First-principles data

At the r²SCAN level, Zn3Nb3C (Fd-3m, No. 227) shows a niobium electric field gradient (V_zz) of -14.1 ×10²¹ V/m², a (V_xx − V_yy)/V_zz at the Nb site of 0.11, a magnitude of e²qQ/h at the Nb site of 109 MHz, a Nb NQR frequency ν_NQR (highest line) of 18.2 MHz, a carbon electric field gradient (V_zz) of -0.18 ×10²¹ V/m² and a (V_xx − V_yy)/V_zz at the C site of 0.00.
According to r²SCAN, RaLaAlO4 (P212121) has an aluminum electric field gradient (V_zz) of -1.43 ×10²¹ V/m², a (V_xx − V_yy)/V_zz at the Al site of 0.97, a magnitude of e²qQ/h at the Al site of 5.07 MHz and an Al NQR frequency ν_NQR (highest line) of 1.35 MHz.
According to r²SCAN, Ca4Sr2Ba5 (C2/m, No. 12) has a strontium electric field gradient (V_zz) of -1.26 ×10²¹ V/m², a (V_xx − V_yy)/V_zz at the Sr site of 0.47, a magnitude of e²qQ/h at the Sr site of 9.31 MHz and a Sr NQR frequency ν_NQR (highest line) of 1.52 MHz.
According to r²SCAN, DyIrSi (Pnma) has a silicon electric field gradient (V_zz) of 1.84 ×10²¹ V/m² and a (V_xx − V_yy)/V_zz at the Si site of 0.05.
At the r2SCAN+rVV10 level, RhSr2Sb2 (C2/m, No. 12) shows a rhodium electric field gradient (V_zz) of 3.27 ×10²¹ V/m² and a (V_xx − V_yy)/V_zz at the Rh site of 0.53.
At the r2SCAN+rVV10 level, TlYI4 (C2/m) shows a thallium electric field gradient (V_zz) of -7.42 ×10²¹ V/m², a (V_xx − V_yy)/V_zz at the Tl site of 0.88, an yttrium electric field gradient (V_zz) of -5.40 ×10²¹ V/m² and a (V_xx − V_yy)/V_zz at the Y site of 0.24.
According to r2SCAN+rVV10, V2PdSe6 (C2/m, No. 12) has a vanadium electric field gradient (V_zz) of 2.49 ×10²¹ V/m², a (V_xx − V_yy)/V_zz at the V site of 0.09, a magnitude of e²qQ/h at the V site of 3.13 MHz and a V NQR frequency ν_NQR (highest line) of 0.669 MHz.
At the r2SCAN+rVV10 level, Rb3Fr2H5 (C2/m, No. 12) shows a francium electric field gradient (V_zz) of -3.02 ×10²¹ V/m² and a (V_xx − V_yy)/V_zz at the Fr site of 0.88.
According to r2SCAN+rVV10, C3H13CaO11P (P21, No. 4) has a calcium electric field gradient (V_zz) of 1.26 ×10²¹ V/m², a (V_xx − V_yy)/V_zz at the Ca site of 0.48, a magnitude of e²qQ/h at the Ca site of 1.24 MHz, a Ca NQR frequency ν_NQR (highest line) of 0.260 MHz, a phosphorus electric field gradient (V_zz) of -5.12 ×10²¹ V/m² and a (V_xx − V_yy)/V_zz at the P site of 0.65.
According to r2SCAN+rVV10, ScRbSe2 (P63/mmc, No. 194) has a rubidium electric field gradient (V_zz) of -7.73 ×10²¹ V/m², a (V_xx − V_yy)/V_zz at the Rb site of 0.00, a magnitude of e²qQ/h at the Rb site of 24.9 MHz, a Rb NQR frequency ν_NQR (highest line) of 12.5 MHz, a scandium electric field gradient (V_zz) of 0.28 ×10²¹ V/m² and a (V_xx − V_yy)/V_zz at the Sc site of 0.00.
According to r2SCAN+rVV10, TlI (Cmcm, No. 63) has a thallium electric field gradient (V_zz) of 2.38 ×10²¹ V/m², a (V_xx − V_yy)/V_zz at the Tl site of 0.67, an iodine electric field gradient (V_zz) of 2.06 ×10²¹ V/m², a (V_xx − V_yy)/V_zz at the I site of 0.24, a magnitude of e²qQ/h at the I site of 34.3 MHz and an I NQR frequency ν_NQR (highest line) of 10.2 MHz.
At the r²SCAN level, SmLiP4O12 (C2/c, No. 15) shows a lithium electric field gradient (V_zz) of -0.146 ×10²¹ V/m², a (V_xx − V_yy)/V_zz at the Li site of 0.30, a magnitude of e²qQ/h at the Li site of 0.141 MHz and a Li NQR frequency ν_NQR (highest line) of 0.071 MHz.
According to r²SCAN, La3RuGa2 (Pnma) has a ruthenium electric field gradient (V_zz) of 13.9 ×10²¹ V/m², a (V_xx − V_yy)/V_zz at the Ru site of 0.67, a magnitude of e²qQ/h at the Ru site of 155 MHz and a Ru NQR frequency ν_NQR (highest line) of 43.2 MHz.
According to r2SCAN+rVV10, C4H7AsO2S2 (Fdd2) has an arsenic electric field gradient (V_zz) of -26.5 ×10²¹ V/m², a (V_xx − V_yy)/V_zz at the As site of 0.62, a magnitude of e²qQ/h at the As site of 199 MHz and an As NQR frequency ν_NQR (highest line) of 106 MHz.
At the r²SCAN level, Ag16Ca6N (Im-3m, No. 229) shows a calcium electric field gradient (V_zz) of -3.84 ×10²¹ V/m², a (V_xx − V_yy)/V_zz at the Ca site of 0.00, a magnitude of e²qQ/h at the Ca site of 3.78 MHz, a Ca NQR frequency ν_NQR (highest line) of 0.811 MHz and a nitrogen electric field gradient (V_zz) of 0.00 ×10²¹ V/m².
At the r²SCAN level, ordered Sr0.5Ca0.5CuSb (P-3m1, No. 164) shows an antimony electric field gradient (V_zz) of -5.55 ×10²¹ V/m², a (V_xx − V_yy)/V_zz at the Sb site of 0.00, a magnitude of e²qQ/h at the Sb site of 72.9 MHz and a Sb NQR frequency ν_NQR (highest line) of 21.9 MHz.
According to r2SCAN+rVV10, C17H12MnNO4 (P-1) has a nitrogen electric field gradient (V_zz) of -4.75 ×10²¹ V/m², a (V_xx − V_yy)/V_zz at the N site of 0.26, a magnitude of e²qQ/h at the N site of 2.35 MHz, a N NQR frequency ν_NQR (highest line) of 1.91 MHz, a manganese electric field gradient (V_zz) of 4.53 ×10²¹ V/m² and a (V_xx − V_yy)/V_zz at the Mn site of 0.66.
At the r²SCAN level, ZnPt3Sr2 (P63/mmc, No. 194) shows a strontium electric field gradient (V_zz) of -0.47 ×10²¹ V/m², a (V_xx − V_yy)/V_zz at the Sr site of 0.00, a magnitude of e²qQ/h at the Sr site of 3.43 MHz, a Sr NQR frequency ν_NQR (highest line) of 0.572 MHz, a zinc electric field gradient (V_zz) of -7.32 ×10²¹ V/m² and a (V_xx − V_yy)/V_zz at the Zn site of 0.00.
According to r2SCAN+U, Ni2O5S (C2/m, No. 12) has a sulfur electric field gradient (V_zz) of -1.43 ×10²¹ V/m², a (V_xx − V_yy)/V_zz at the S site of 0.54, a magnitude of e²qQ/h at the S site of 2.40 MHz and a S NQR frequency ν_NQR (highest line) of 1.26 MHz.
According to r2SCAN+rVV10, C12H7BrCl2O3S (P-1, No. 2) has a sulfur electric field gradient (V_zz) of 8.49 ×10²¹ V/m², a (V_xx − V_yy)/V_zz at the S site of 0.05, a magnitude of e²qQ/h at the S site of 14.3 MHz, a S NQR frequency ν_NQR (highest line) of 7.13 MHz, a bromine electric field gradient (V_zz) of 75.0 ×10²¹ V/m² and a (V_xx − V_yy)/V_zz at the Br site of 0.11.
At the r²SCAN level, IrMnSi (P-62m, No. 189) shows a manganese electric field gradient (V_zz) of -2.19 ×10²¹ V/m², a magnitude of e²qQ/h at the Mn site of 17.5 MHz and a Mn NQR frequency ν_NQR (highest line) of 5.07 MHz.
At the r²SCAN level, ThFr2F7 (C2/c, No. 15) shows a francium electric field gradient (V_zz) of -14.9 ×10²¹ V/m², a (V_xx − V_yy)/V_zz at the Fr site of 0.55, a thorium electric field gradient (V_zz) of 13.9 ×10²¹ V/m², a (V_xx − V_yy)/V_zz at the Th site of 0.18, a magnitude of e²qQ/h at the Th site of 1049 MHz and a Th NQR frequency ν_NQR (highest line) of 313 MHz.
At the r²SCAN level, InPd4La2Si3 (P-4m2, No. 115) shows a lanthanum electric field gradient (V_zz) of 6.02 ×10²¹ V/m², a (V_xx − V_yy)/V_zz at the La site of 0.46, a magnitude of e²qQ/h at the La site of 30.0 MHz, a La NQR frequency ν_NQR (highest line) of 6.28 MHz, an indium electric field gradient (V_zz) of -9.97 ×10²¹ V/m² and a (V_xx − V_yy)/V_zz at the In site of 0.00.
According to r²SCAN, Np2Pt2In (P4/mbm) has an indium electric field gradient (V_zz) of 8.29 ×10²¹ V/m², a (V_xx − V_yy)/V_zz at the In site of 0.00, a magnitude of e²qQ/h at the In site of 155 MHz and an In NQR frequency ν_NQR (highest line) of 25.8 MHz.
At the r²SCAN level, Al4Cu2LaSi (P4/nmm, No. 129) shows a lanthanum electric field gradient (V_zz) of 9.53 ×10²¹ V/m², a (V_xx − V_yy)/V_zz at the La site of 0.00, a magnitude of e²qQ/h at the La site of 47.5 MHz, a La NQR frequency ν_NQR (highest line) of 10.2 MHz, an aluminum electric field gradient (V_zz) of 1.71 ×10²¹ V/m² and a (V_xx − V_yy)/V_zz at the Al site of 0.76.
At the r²SCAN level, LiPdRhF6 (P-31c) shows a lithium electric field gradient (V_zz) of -0.038 ×10²¹ V/m², a (V_xx − V_yy)/V_zz at the Li site of 0.00, a magnitude of e²qQ/h at the Li site of 0.037 MHz, a Li NQR frequency ν_NQR (highest line) of 0.019 MHz, a rhodium electric field gradient (V_zz) of -2.50 ×10²¹ V/m² and a (V_xx − V_yy)/V_zz at the Rh site of 0.00.
According to r²SCAN, MgBiLiO4 (Imma, No. 74) has a lithium electric field gradient (V_zz) of -0.026 ×10²¹ V/m², a (V_xx − V_yy)/V_zz at the Li site of 0.16, a magnitude of e²qQ/h at the Li site of 0.025 MHz, a Li NQR frequency ν_NQR (highest line) of 0.012 MHz, a bismuth electric field gradient (V_zz) of -42.0 ×10²¹ V/m² and a (V_xx − V_yy)/V_zz at the Bi site of 0.54.
According to r²SCAN, VNa3O3S (R3c, No. 161) has a sodium electric field gradient (V_zz) of -1.20 ×10²¹ V/m², a (V_xx − V_yy)/V_zz at the Na site of 0.12, a magnitude of e²qQ/h at the Na site of 3.01 MHz, a Na NQR frequency ν_NQR (highest line) of 1.51 MHz, a vanadium electric field gradient (V_zz) of 4.88 ×10²¹ V/m² and a (V_xx − V_yy)/V_zz at the V site of 0.00.
At the r2SCAN+rVV10 level, CrCuCs2S4 (C2/c, No. 15) shows a cesium electric field gradient (V_zz) of 6.09 ×10²¹ V/m², a (V_xx − V_yy)/V_zz at the Cs site of 0.64, a magnitude of e²qQ/h at the Cs site of 0.505 MHz, a Cs NQR frequency ν_NQR (highest line) of 0.104 MHz, a copper electric field gradient (V_zz) of 0.83 ×10²¹ V/m² and a (V_xx − V_yy)/V_zz at the Cu site of 0.75.
According to r2SCAN+rVV10, ordered K1.5Na0.5TlI3 (C2/m, No. 12) has a sodium electric field gradient (V_zz) of 0.016 ×10²¹ V/m², a (V_xx − V_yy)/V_zz at the Na site of 0.10, a magnitude of e²qQ/h at the Na site of 0.040 MHz, a Na NQR frequency ν_NQR (highest line) of 0.020 MHz, a thallium electric field gradient (V_zz) of 1.34 ×10²¹ V/m² and a (V_xx − V_yy)/V_zz at the Tl site of 0.08.
At the r²SCAN level, Chevrel-phase Mo6CeSe8 shows a molybdenum electric field gradient (V_zz) of -3.19 ×10²¹ V/m², a (V_xx − V_yy)/V_zz at the Mo site of 0.41, a magnitude of e²qQ/h at the Mo site of 1.70 MHz and a Mo NQR frequency ν_NQR (highest line) of 0.494 MHz.
At the r²SCAN level, Pd3(AsO4)2 (P-1) shows an arsenic electric field gradient (V_zz) of -9.59 ×10²¹ V/m², a (V_xx − V_yy)/V_zz at the As site of 0.59, a magnitude of e²qQ/h at the As site of 72.1 MHz and an As NQR frequency ν_NQR (highest line) of 38.1 MHz.